| Crystal | Space group | Method | Net moment [μB/atom] |
|---|---|---|---|
| Ca3Ti2ON4 | Immm | r2SCAN+rVV10 | 0.00 |
| Li2CoMnO4 | No. 13 | r2SCAN+U | 0.00 |